DFT results

r²SCAN run on AgZn2InS4 (I-42m) finished: indium 5p occupation number per atom = 1.6, sulfur 3p occupation number per atom = 5.0, sulfur 3p band centre (filled states only, valence band top at zero) = -2.85 eV
r²SCAN run on La2MgRh4As3 (P-4m2) (remark: metallic, and in good metals electrons carry most of the heat) finished: bulk/shear modulus ratio = 3.10, longitudinal wave velocity = 4.73 km s⁻¹, shear-wave speed c_s = 2.25 km s⁻¹, average sound speed v_avg = 2.53 km s⁻¹, Debye temperature θ_D = 284 K, glass limit of κ_lat = 0.73 W m-1 K-1
HSE06 with spin–orbit coupling run on Cu2GaAlTe4 (I-4), conduction electrons finished: Seebeck coefficient at 900 K and a carrier concentration of 1e+18 cm⁻³ = -602 uV/K, Seebeck coefficient at 900 K and a carrier concentration of 1e+19 cm⁻³ = -406 uV/K, Seebeck coefficient at 900 K and a carrier concentration of 1e+20 cm⁻³ = -226 uV/K, Seebeck coefficient at 900 K and a carrier concentration of 1e+21 cm⁻³ = -94 uV/K
r²SCAN run on Rh2GeAs (P21/m) finished: electronic density of states at the Fermi level N(E_F) = 0.17 per eV per atom
r²SCAN run on HfAl3C2N2 (C2/m) finished: ⟨d⟩ from the Al site to its 6 NNs = 2.160 Å
r2SCAN with HSE06 band edges run on Ca3AlN3 (P21/c), N vacancy, site 4e at 0.34 0.07 0.68, in the growth that favours it most finished: formation energy in the +3 charge state with the Fermi level at the valence band maximum = -2.24 eV, formation energy in the +2 charge state with the Fermi level at the valence band maximum = -1.78 eV, formation energy in the +1 charge state with the Fermi level at the valence band maximum = -0.48 eV, formation energy in the 0 charge state with the Fermi level at the valence band maximum = 2.68 eV, formation energy in the -1 charge state with the Fermi level at the valence band maximum = 6.05 eV, formation energy in the -2 charge state with the Fermi level at the valence band maximum = 9.76 eV
GGA-PBEsol run on AlBN2 (R3m), at 1.5 GPa finished: static dielectric constant ε_0 = 9.8
r²SCAN run on LaRh6Ge3Si (P-6m2) finished: germanium 4s occupation number per atom = 1.3, DOS-weighted average of E − E_F over occupied Ge 4s states = -9.28 eV, germanium 4p occupation number per atom = 2.7, DOS-weighted average of E − E_F over occupied Ge 4p states = -3.93 eV, silicon 3p occupation number per atom = 2.6, DOS-weighted average of E − E_F over occupied Si 3p states = -4.63 eV
r²SCAN run on MgAuGa (P-62m), (11-21)-oriented surface, terminated by 2 Au over 2 Mg finished: E_vac − E_F = 3.98 eV
r2SCAN+rVV10 run on K2PbThTe4 (P2/m) finished: V_zz at the Pb nucleus = 7.34 ×10²¹ V/m², lead electric field gradient (EFG) asymmetry parameter = 0.02, V_zz at the Th nucleus = -13.0 ×10²¹ V/m², thorium electric field gradient (EFG) asymmetry parameter = 0.58, magnitude of the Th quadrupole coupling constant = 977 MHz, max. NQR freq. (Th) = 277 MHz
r2SCAN+rVV10 run on RbCeZnSe3 (Cmcm) finished: first-neighbor distance r(Zn–Se) = 2.43 Å, first-neighbor distance r(Ce–Se) = 2.96 Å, first-neighbor distance r(Rb–Se) = 3.45 Å
r2SCAN with spin–orbit coupling run on Ba4P2Se (I41/amd) finished: SOC-induced valence-band spin splitting = 0.00 meV, valence-band linear Rashba/Dresselhaus spin-splitting coefficient = 0.00 eV Å, spin splitting of the conduction band = 0.00 meV, conduction band spin splitting parameter α_c = 0.00 eV Å
r2SCAN+rVV10 run on Cu4(SO4)Te (P-1) finished: cell volume per atom = 12.9 Å³ per atom
r²SCAN run on Sr2MnPt7P3 (I-4m2) (remark: metallic, and in good metals electrons carry most of the heat) finished: bulk/shear modulus ratio = 2.66, longitudinal wave velocity = 4.33 km s⁻¹, shear-wave speed c_s = 2.16 km s⁻¹, average sound speed v_avg = 2.43 km s⁻¹, Debye temperature θ_D = 279 K, glass limit of κ_lat = 0.72 W m-1 K-1
r²SCAN run on GdFeNi4 (P6/mmm) finished: E_f = -0.25 eV atom⁻¹
r²SCAN run on Y4PdGa3 (Pmm2) (remark: metallic, and in good metals electrons carry most of the heat) finished: bulk/shear modulus ratio = 2.76, longitudinal wave velocity = 4.30 km s⁻¹, shear-wave speed c_s = 2.13 km s⁻¹, average sound speed v_avg = 2.39 km s⁻¹, Debye temperature θ_D = 248 K, glass limit of κ_lat = 0.58 W m-1 K-1